First-principles data

With r2SCAN and r2SCAN+rVV10, we obtain for BaY2Te4 in Pnma a clamped-ion dielectric permittivity ε(∞) of 7.51, an ionic permittivity of 7.41, a n of 2.74, a birefringence magnitude of 0.078, a reflectivity below the band gap of 0.217 and an optical polarizability of 40.4 Å³ per formula unit.
Calculations on Sm2Be2GeO7 in P-421m with HSE yield a clamped-ion dielectric permittivity ε(∞) of 3.46, a n of 1.86, a birefringence magnitude of 0.041, a reflectivity below the band gap of 0.090 and an optical polarizability of 14.7 Å³ per formula unit.
Calculations on KGd(CO3)F2 in Fddd with r2SCAN and HSE06 yield a clamped-ion dielectric permittivity ε(∞) of 2.54, an ionic permittivity of 5.52, a n of 1.59, a birefringence magnitude of 0.106, a reflectivity below the band gap of 0.052 and an optical polarizability of 8.61 Å³ per formula unit.
With r2SCAN+U and HSE06, we obtain for LiMnP3O9 in P212121 a clamped-ion dielectric permittivity ε(∞) of 2.60, an ionic permittivity of 4.30, a n of 1.61, a birefringence magnitude of 0.011, a reflectivity below the band gap of 0.055 and an optical polarizability of 13.4 Å³ per formula unit.